DFT results

Compound & Space group & Method & Result \\
\hline
PbHgS2 & R-3m & r²SCAN+rVV10 & hull distance 135 meV per atom; cohesive energy of the solid 2.82 eV/atom; density 6.12 g/cm³; formation enthalpy with spin-orbit coupling -0.265 eV/atom \\
TlBiP2S6 & P21 & r2SCAN & hull distance 0.0 meV per atom; cohesive energy of the solid 3.32 eV/atom; density 4.44 g/cm³; formation enthalpy with spin-orbit coupling -0.383 eV/atom \\
BaCu2Te2 & I4/mmm & r²SCAN+rVV10 & hull distance 66 meV per atom; cohesive energy of the solid 3.92 eV/atom; density 6.80 g/cm³; formation enthalpy with spin-orbit coupling -0.810 eV/atom \\
C7H3Li2NO4 & C2/c & r²SCAN+rVV10 & hull distance 186 meV per atom; cohesive energy of the solid 5.50 eV/atom; density 1.69 g/cm³ \\